Simulation summary

When F6 K1 Tl2 Y1 (P2₁/c, no. 14) is calculated with DFT (r2SCAN), the average net Bader charge per K atom is 0.89 e, the average net Bader charge per Tl atom is 0.87 e, the average net Bader charge per Y atom is 2.37 e and the average net Bader charge per F atom is -0.83 e.

We ran PET-OMAD-S (machine-learned potential) on Ag1 Cu1 (P4/mmm, no. 123) and found that its formation enthalpy is 0.10 eV per atom.

We ran HSE12 on the Ag2 Ge1 Hg1 Se3 Te1(010) surface (Cm, no. 8) (t_film = 12.6 Å) and found that its E_vac − E_VBM is 6.36 eV.

When Be1 Cu1 Ga1 Se3 (Cm, no. 8) is calculated with HSE06 with spin–orbit coupling, the S (undoped, τ ∝ 1/DOS, 900 K) is -931 μV K⁻¹.

When Cu2 Gd1 O2 S2 Y1 (P4mm, no. 99) is calculated with DFT (r2SCAN), the EFG tensor eigenvalue V_zz for Cu is 0.22 ×10²¹ V/m², the Cu quadrupolar asymmetry parameter η_Q is 0.45, the unsigned quadrupole coupling constant (QCC) of Cu is 1.15 MHz, the frequency of the uppermost Cu NQR line is 0.592 MHz, the EFG tensor eigenvalue V_zz for O is 1.19 ×10²¹ V/m² and the O quadrupolar asymmetry parameter η_Q is 0.17.

When Hf3 Ti2 W1 (P4/mmm, no. 123) is calculated with DFT (r2SCAN), the mass per unit volume is 11.59 g/cm3, the mean distance to the closest neighbouring atom is 2.912 Å, the a-axis length is 3.297 Å, the c-axis length is 10.75 Å and the mean distance between the Hf site and its first-shell neighbors is 3.082 Å.

We ran r2SCAN+rVV10 on Cd1 Cs1 Se3 Y1 (Cmcm, no. 63) and found that its largest phonon frequency in the Brillouin zone is 226 cm-1, its highest LO phonon frequency at Γ is 226 cm-1, its mean phonon frequency is 116 cm-1, its Debye characteristic temperature from the first moment of the phonon spectrum is 223 K, its widest phononic band gap is 0 cm-1 and its ZPE is 21.6 meV atom⁻¹.

We ran DFT (r2SCAN) on Pd3 Pt3 Ti2 (P6₃/mmc, no. 194) and found that its modulus of rigidity is 104 GPa, its E is 270 GPa, its Poisson's ratio σ is 0.30, its mass per unit volume is 13.9 g/cm3, its B is 229 GPa and its elastic anisotropy index Aᵁ is 0.12.

We ran r2SCAN+DMFT at 600 K with a fixed double counting on Co1 Fe6 Ir1 Pt1 (P-3m1, no. 164) (double counting: fixed, bands: r2scan, kelvin: 600) and found that its minimum of the magnetic-ion character at the VBM and at the CBM (DMFT, 0 if gapless or if the gap is set by a wide band) is 0.00 % and its average long-lived magnetic moment of the Fe atoms from DMFT is 2.34 μB.

We ran r2SCAN with HSE06 band edges on N on O's site in Na5Pr4Si4O16F (I-4) (site 8g at 0.05 0.18 0.22) and found that its number of unpaired electrons (q = +1) is 2, its number of unpaired electrons (q = 0) is 1 and its number of unpaired electrons (q = -1) is 0.00.

We ran hybrid DFT (HSE06) on F4 Hg1 Mg3 O2 (Ibca, no. 73) and found that its formation enthalpy is -2.73 eV per atom.

When Al1 Ge1 Pt6 (P4/mmm, no. 123) is calculated with DFT (r2SCAN), the Bader volume averaged over Pt sites is 17.1 Å3, the Bader volume averaged over Al sites is 5.1 Å3 and the Bader volume averaged over Ge sites is 12.0 Å3.

When LaPd4In2Al (R-3m) is calculated with DFT (r2SCAN), the plasma energy is 5.20 eV, the root-mean-square Fermi velocity is 6.38 ×10⁵ m/s, the ρλ is 12.4 ×10⁻¹⁶ Ω m², the lowest Drude plasma frequency is 3.68 eV, the largest intraband plasma frequency is 5.81 eV and the ρλ product along the best axis is 9.86 ×10⁻¹⁶ Ω m².

We ran DFT (r2SCAN) on foordite (tin niobate) and found that its per-atom electron population of the occupied O(2p) states is 4.9 and its barycentre of the filled part of the O 2p band referenced to the valence band edge E_v is -3.72 eV.

When Mo5 Ti1 (Cmmm, no. 65) (cell parameters taken from VMo₅) is calculated with HSE03 (remark: without LO-TO splitting), the highest Γ-point phonon frequency is 310 cm-1.

We ran DFT (r2SCAN) on Ta₂O₅ (tantalum pentoxide) (Cmmm, no. 65) (+0.8% (010) biaxial strain) (remark: without LO-TO splitting) and found that its highest Γ-point phonon frequency is 857 cm-1.

We ran HSE06 with spin–orbit coupling on holes in La2PdS3 (C2/c) and found that its peak τ-scaled power factor σS²/τ at 300 K is 13 ×10¹⁰ W/(m K² s), its peak τ-scaled power factor σS²/τ at 600 K is 24 ×10¹⁰ W/(m K² s) and its peak τ-scaled power factor σS²/τ at 900 K is 30 ×10¹⁰ W/(m K² s).

We ran DFT (r2SCAN) on a single zinc impurity atom in CrB-type nickel monoboride (remark: it replaces Ni; with a chemical potential of -0.49 eV for the replaced atom) and found that its solution enthalpy referenced to the pure solute element is 1.67 eV.

When Na on Ga's site in Na2Ga2GeO6 (C2/m) is calculated with hybrid DFT (HSE06) (remark: further charges may be stable), the E(1-/2-) - E_VBM is 1.62 eV and the E_CBM - E(1-/2-) is 3.53 eV.

We ran r2SCAN+rVV10 on Ag1 Cl5 Cs1 Y1 (C2/c, no. 15) and found that its formation enthalpy is -2.11 eV per atom.

We ran DFT (r2SCAN) on Ag6 S2 Te1 (C2/c, no. 15) and found that its per-atom electron population of the occupied S(3p) states is 4.9 and its barycentre of the filled part of the S 3p band referenced to the valence band edge E_v is -3.39 eV.

When Ba3 Pd2 (R-3, no. 148) is calculated with DFT (r2SCAN), the EFG tensor eigenvalue V_zz for Pd is -7.58 ×10²¹ V/m², the Pd quadrupolar asymmetry parameter η_Q is 0.26, the unsigned quadrupole coupling constant (QCC) of Pd is 121 MHz and the frequency of the uppermost Pd NQR line is 35.8 MHz.

We ran DFT (r2SCAN) on amorphous Ge10Se90 (remark: a learned potential made the glass) and found that its low-frequency dielectric constant is 7.798.

When Cu2 Ga1 S2 Se1 (Cc, no. 9) is calculated with DFT (r2SCAN) (remark: metallic, and in good metals electrons carry most of the heat), the ratio of bulk to shear moduli (K/G) is 2.80, the compressional wave velocity is 4.92 km/s, the speed of sound (transverse waves) is 2.42 km/s, the mean sound velocity v_m is 2.72 km/s, the T_D is 302 K and the κ_min is 0.76 W/(m·K).

When Y4Ga2O (I4/mmm) is calculated with DFT (r2SCAN), the modulus of rigidity is 52 GPa and the E is 128 GPa.

When Ca1 Co1 P1 Zn1 (P4/nmm, no. 129) is calculated with DFT (r2SCAN), the unscreened plasma energy of the conduction electrons is 5.10 eV, the lowest of the three principal unscreened plasma energies is 2.32 eV, the lowest plasmon energy is 15.35 eV, the negative of the ratio of the real to the imaginary part of the permittivity at 633 nm is 0.84, the solar absorptance α_s (opaque) is 34 % and the T_vis of a 10 nm film is 40 %.

When C₈H₁₃BaCoNO₁₀ (P-1, no. 2) is calculated with r2SCAN+U+rVV10, the distance to the convex hull is 107 meV atom⁻¹ and the mass per unit volume is 2.53 g/cm3.

When K₂S₂O₆ (potassium dithionate) (P321, no. 150) is calculated with DFT (r2SCAN), the distance to the convex hull is 27 meV atom⁻¹, the cohesion energy is 4.24 eV per atom and the mass per unit volume is 2.28 g/cm3. As measured, it has a density of 2.278 g/cm³ (trigonal).

When orthorhombic copper germanate is calculated with r2SCAN+rVV10, the C11 is 49.7 GPa, the C12 is 33.8 GPa, the C13 is 43.4 GPa, the C22 is 344 GPa, the C23 is 41.8 GPa and the C33 is 78.8 GPa.

When As2 Ba4 Se1 (Fd-3m, no. 227) is calculated with r2SCAN+rVV10, the distance to the convex hull is 126 meV atom⁻¹, the cohesion energy is 4.06 eV per atom and the mass per unit volume is 4.08 g/cm3.

We ran hybrid DFT (HSE06) on As1 Cl1 Fe1 O2 (P2₁/m, no. 11) and found that its magnitude of the largest Fe magnetic moment within atomic spheres is 3.50 μB.

We ran DFT (r2SCAN) on the (101) surface of Cu2CdGeSe2S2 (C2) (ending in CuS over CdGeSe2, from the bulk band edges) and found that its E_vac − E_VBM is 5.25 eV.